- RhPd8Pt2 in C2/m: r²SCAN net spin moment 0.51 Bohr magnetons per atom
- CsInCl4 in I41/a: r²SCAN+rVV10 formation enthalpy -1.77 eV per atom
- Na4GeO4 in P-1: r²SCAN average vibrational frequency of the sodium atoms 208 cm^-1, average vibrational frequency of the germanium atoms 293 cm^-1, average vibrational frequency of the oxygen atoms 410 cm^-1
- ordered Hf0.5Ti0.5Sn2 in I422: PET-OMat-S (machine-learned potential) ω_max(Γ) of the simulation cell 234.7 cm^-1
- CsRbBiF6 in P-31c: r²SCAN unsigned quadrupole coupling constant (QCC) of Rb 13.6 MHz, highest nuclear quadrupole resonance frequency of rubidium 6.81 MHz, electric field gradient Vzz at Bi 7.42 ×10²¹ V/m², quadrupole asymmetry parameter for bismuth 0.00, unsigned quadrupole coupling constant (QCC) of Bi 75.7 MHz, highest nuclear quadrupole resonance frequency of bismuth 12.6 MHz
- Mn4PdS8 in C2/m: r²SCAN mean atomic volume 17.9 Å³ per atom
- FeSi-type CoGe: MACE-MPA-0 (machine-learned potential) formation enthalpy -0.21 eV per atom
- VMnGa2 in P4/mmm: r²SCAN maximum ρλ over the transport axes 39.3 ×10⁻¹⁶ Ω m²
- Lu5ScAl6O18 in Pmc21: HSE theoretical band gap 6.36 eV
- Ir4Si5(10-1) with a Sr(10-10) overlayer: r²SCAN+rVV10 interface separation energy 2.28 J/m2, shortest nearest-neighbour distance across the interface 2.87 Å, Φ(Sr) − Φ(Ir4Si5) -2.04 eV
- Sr3CaMn2FeO10 in I4mm: HSE theoretical spin-resolved band gap (one channel) 1.86 eV
- YbCoGa5 in P4/mmm: r²SCAN formation enthalpy -0.42 eV per atom